{"compound": "intermetallic Mg8Cu2AlZn", "space_group": "P422", "method": "DFT (PBEsol)", "wavenumber of the lowest-lying optical phonon at the Brillouin zone centre (negative if imaginary) [cm-1]": 99.96}
{"compound": "ZnIn2SnSb4", "space_group": "I-42m", "system": "(211) surface", "method": "r2SCAN+rVV10", "surface energy σ [J/m²]": 0.62}
{"compound": "C26H10F4S4", "space_group": "P21/c", "system": "at 1.5 GPa", "method": "rev-vdW-DF2", "electron effective mass m* [m0]": 3.74}
{"compound": "Na2 O4 Se1", "space_group": "Fddd", "method": "r2SCAN meta-GGA", "electric field gradient (EFG) Vzz at oxygen nuclei [×10²¹ V/m²]": 16.9, "EFG asymmetry (O)": 0.11, "O quadrupolar coupling constant CQ (absolute value) [MHz]": 10.5, "highest nuclear quadrupole resonance frequency of oxygen [MHz]": 3.14}
{"compound": "Tl2Te", "space_group": "C2/c", "method": "r2SCANh", "unit cell dimension a [angstrom]": 16.043, "cell length b [angstrom]": 9.117, "c-axis lattice parameter [angstrom]": 31.901, "interaxial angle β [deg]": 99.54}
{"compound": "CaRhIn5", "space_group": "P4/mmm", "method": "r2SCAN meta-GGA", "avg. Bader vol. (Ca) [Å3]": 14.1, "avg. Bader vol. (Rh) [Å3]": 21.9, "avg. Bader vol. (In) [Å3]": 25.3}
{"compound": "O8 P2 Rb1 Ta1", "space_group": "C2/m", "method": "r2SCAN meta-GGA", "convex hull distance ΔE_hull [meV per atom]": 0.0, "energy of cohesion [eV/atom]": 5.86, "crystal density [g/cm³]": 3.98, "formation energy with SOC [eV/atom]": -2.675}
{"compound": "intermetallic MgCoNi", "space_group": "Amm2", "method": "r2SCAN meta-GGA", "E_AFM − EFM at the same geometry [meV per magnetic atom]": 23.2, "change in the magnetic energy difference (antiparallel minus parallel) per 1% volume increase [meV per magnetic atom]": 0.32, "ratio of local moment magnitudes in the ferromagnetic state to those in the antiferromagnetic state": 1.09, "volume expansion with ferromagnetically aligned spins relative to antiferromagnetically aligned spins [%]": 0.10}
{"compound": "hexagonal diamond Si", "space_group": "P63/mmc", "system": "Si vacancy", "method": "r2SCAN with HSE06 band edges", "remark": "In silicon so small a cell misses the pairing of the vacancy's bonds, so +1 comes out stable, which it isn't, and in r2SCAN the levels were 0.4 eV off", "unpaired electron number in the q = 0 state": 0.00, "unpaired electron number in the q = -1 state": 1, "unpaired electron number in the q = -2 state": 0.00}
{"compound": "intermetallic ScReAl", "space_group": "Cmcm", "system": "(021) slab", "method": "r2SCAN meta-GGA", "workfunction [eV]": 3.53}
{"compound": "IrAg2CuAl4", "space_group": "P3m1", "system": "-0.8% uniaxial strain along [11-20]", "method": "r2SCAN+rVV10+SOC", "electronic density of states near the Fermi level (within about 0.2 eV) [states/eV per atom]": 0.221}
{"compound": "ZnV2O6", "space_group": "Pbcn", "system": "(010) surface", "method": "r2SCAN+rVV10", "surface energy σ [J/m²]": 0.77}
{"compound": "NaPO3NH3", "space_group": "P63", "system": "Cl on O's site, in equilibrium with the phases into which the crystal would decompose", "method": "r2SCAN with HSE06 band edges", "E_form at the VBM (q = +1) [eV]": -1.21, "E_form at the VBM (q = 0) [eV]": 3.69, "E_form at the VBM (q = -1) [eV]": 7.88}
{"compound": "PmTbIn2Te4", "space_group": "P2/m", "method": "r2SCAN+rVV10", "interband transition threshold [eV]": 1.45, "αs (opaque sample) [%]": 63, "light transmittance τv of a 10 nm layer [%]": 40, "width of the hyperbolic region [eV]": 0.00, "average interband contribution to Im(ε) in the 800–2500 nm range": 0.26}
{"compound": "ordered Ba0.5Ca0.5As", "space_group": "P-6m2", "system": "p-type transport", "method": "r2SCAN+SOC", "remark": "The undoped crystal's own electrons and holes change the coefficient by 10 μV/K or more up to 10¹⁸ per cm³ at 300 K, up to 10¹⁹ at 600 K and up to 10²⁰ at 900 K, and the second set's often at heavier doping and lower temperature too. Those values, of which some even have their sign reversed, hang on the gap, and on giving electrons and holes the same relaxation time. r2SCAN usually makes a gap too narrow. HSE06 gives these bands a gap of 0.44 eV", "Seebeck coefficient S at T = 600 K and doping concentration 1e+18 cm⁻³ [μV/K]": -123, "Seebeck coefficient S at T = 600 K and doping concentration 1e+19 cm⁻³ [μV/K]": 27, "Seebeck coefficient S at T = 600 K and doping concentration 1e+20 cm⁻³ [μV/K]": 176, "Seebeck coefficient S at T = 600 K and doping concentration 1e+21 cm⁻³ [μV/K]": 84}
{"compound": "MgSnO3", "space_group": "R3c", "method": "r2SCAN meta-GGA", "remark": "without LO-TO splitting", "ω_max(Γ) [cm-1]": 699}
{"compound": "YScGe2", "space_group": "Pmc21", "method": "r2SCAN meta-GGA", "electric field gradient (EFG) Vzz at yttrium nuclei [×10²¹ V/m²]": -1.96, "EFG asymmetry (Y)": 0.68, "electric field gradient (EFG) Vzz at scandium nuclei [×10²¹ V/m²]": 0.59, "EFG asymmetry (Sc)": 0.60, "Sc quadrupolar coupling constant CQ (absolute value) [MHz]": 3.15, "highest nuclear quadrupole resonance frequency of scandium [MHz]": 0.649}
{"compound": "C2H8N8O6Sr", "space_group": "C2/c", "method": "r2SCAN+rVV10", "second-order elastic constant C44 [GPa]": 9.3, "second-order elastic constant C55 [GPa]": 8.1, "second-order elastic constant C66 [GPa]": 13.6, "second-order elastic constant C15 [GPa]": -0.2, "second-order elastic constant C25 [GPa]": -1.6, "second-order elastic constant C35 [GPa]": -12.4}
{"compound": "zirconium oxide ZrO2", "space_group": "Pnma", "method": "r2SCAN meta-GGA", "averaged LO-phonon energy ELO [meV]": 81}
{"compound": "B2 Ga1 Lu1 O6", "space_group": "R-3", "system": "(0001) biaxial strain, ε = +1.5%", "method": "r2SCAN meta-GGA", "electron effective mass m* [m0]": 0.57}
{"compound": "rubidium mercury ruthenium fluoride Rb2HgRuF6", "space_group": "Fm-3m", "method": "r2SCAN meta-GGA", "magnetization M [μB/atom]": 0.20}
{"compound": "orthorhombic MoGe2", "system": "(001) slab", "method": "r2SCAN meta-GGA", "surface energy σ [J/m²]": 1.70}
{"compound": "Zn2TiO4", "space_group": "P4322", "system": "F on O's site, site 8d at 0.02 0.26 0.25", "method": "HSE06 hybrid DFT", "remark": "further charges may be stable", "transition level ε(0/+) measured from the VBM [eV]": 3.59, "transition level ε(0/+) measured down from the CBM [eV]": 0.57}
{"compound": "lithium mercury tin selenide Li2HgSnSe4", "space_group": "I-42m", "method": "r2SCAN+rVV10", "energy separation between the two highest valence bands [eV]": 0.00}
{"compound": "thiospinel CuV2S4", "method": "LAK", "volume [Å³ per atom]": 17.9}
{"compound": "Sc2NiP", "space_group": "Amm2", "method": "DFT (PBEsol)", "incompressibility [GPa]": 119}
{"compound": "intermetallic Na2Ca2Bi3", "space_group": "I2_13", "method": "r2SCAN, for the best-conducting or the mean polarisation", "remark": "above a zero of ε1 at 0.11 eV that is too damped to count", "energy ħω_pl of the lowest plasma resonance (highest-conductivity or mean polarisation) [eV]": 10.07}
{"compound": "As1 Ca1 Cl1 O2", "space_group": "P2_1/m", "method": "r2SCAN shifted to the HSE06 gap", "real part of the refractive index at 589 nm with the electric field 26° off the a axis": 1.81, "589 nm refractive index for polarization 11° off the c-axis": 1.91, "refractive index n along [010] at λ = 589 nm": 1.99}
{"compound": "Er5Si3/Si (111) metal-semiconductor junction", "method": "r2SCAN with HSE06 band edges", "remark": "4f levels left out", "Schottky barrier height for electrons [eV]": 0.30, "Schottky barrier height for holes [eV]": 0.82}
{"compound": "BaAgS5", "space_group": "C2/c", "method": "r2SCAN+rVV10", "number of 4d electrons per silver atom in filled states": 9.8, "occupied Ag 4d band centre relative to EF [eV]": -4.08, "number of 5p electrons per barium atom in filled states": 6.0, "occupied Ba 5p band centre relative to EF [eV]": -12.76, "number of 3p electrons per sulfur atom in filled states": 4.4, "occupied S 3p band centre relative to EF [eV]": -3.50}
{"compound": "intermetallic TaZn2", "space_group": "Fd-3m", "method": "r2SCAN meta-GGA", "lightness (L*)": 76, "CIELAB a*": 0.00, "CIELAB b*": 6, "chroma in the CIE L*a*b* colour space": 6}
{"compound": "double perovskite Ba2ZnMoO6", "system": "cobalt dopant on a zinc site (CoZn)", "method": "r2SCAN with HSE06 band edges", "remark": "further charges may be stable", "ZPL of the conduction-band-to-defect transition (initial charge state +2) [eV]": 1.92, "structural relaxation energy after a defect of charge +2 captures an electron [eV]": 0.75, "average phonon energy for electron capture in charge state +2 [meV]": 76, "Huang–Rhys factor (lower bound) for electron capture in the +2 charge state": 9.8, "luminescence band maximum for radiative capture of an electron by the defect with charge +2 [eV]": 1.17}